formula  symmetry  functional  remark  result
YbCN2  R-3m, no. 166  r²SCAN  -  volume of the unit cell (hexagonal axes, 12 atoms) 169.7 Å³; volume per atom 14.14 Å³
Os2PuSi2  I4/mmm, no. 139  PBEsol  -  volume of the unit cell (Z = 2) 163.9 Å³
BaMgAu  P4/nmm  optB86b-vdW  -  volume of the unit cell (Z = 2) 174.0 Å³; volume per atom 29.01 Å³
HfCu2Li2S4  R-3m, no. 166  r²SCAN  -  volume of the unit cell (hexagonal axes) 456.3 Å³; number of formula units Z 3; volume per atom 16.90 Å³
Ta7Ni6  R-3m  r²SCAN  -  volume of the unit cell (hexagonal axes, Z = 3) 555.8 Å³
KBaTa2O6  Fm-3m  GAM  -  volume of the unit cell (40 atoms) 544.6 Å³
PtCs2BrCl4  P4/mmm, no. 123  HSEsol  -  volume of the unit cell (8 atoms) 273.8 Å³; volume per atom 34.23 Å³
antifluorite Mg2Ge  Fm-3m, no. 225  PBEsol  -  volume of the unit cell (Z = 4) 257.1 Å³
ordoñezite (ZnSb2O6)  -  r²SCAN  -  volume of the unit cell 204.5 Å³; number of formula units Z 2
Rh2ScYbTe2  P-4m2, no. 115  SCAN+rVV10  -  volume of the unit cell 125.0 Å³; number of formula units Z 1; volume per atom 20.83 Å³
O3-type CoNaO2  -  r2SCAN+U  -  volume of the unit cell (hexagonal axes) 111.6 Å³; number of formula units Z 3; volume per atom 9.300 Å³
In2Li2GeS6  Cc, no. 9  r2SCANh  -  volume of the unit cell 1008 Å³; number of formula units Z 4
CoPd2Ni  I4/mmm, no. 139  r²SCAN  doubtful: it relaxed to a cell whose proportions differ from the given one's by over 8%  volume of the unit cell 105.3 Å³; number of formula units Z 2; volume per atom 13.16 Å³
orthorhombic SnMgN2  -  r²SCAN  -  volume of the unit cell 222.4 Å³; number of atoms in the cell 16
Al2CuNi  Imm2, no. 44  LDA  -  volume of the unit cell 97.42 Å³; number of formula units Z 2; volume per atom 12.18 Å³
Li2NiO2  P-3m1  N12  -  volume of the unit cell 40.90 Å³; number of atoms in the cell 5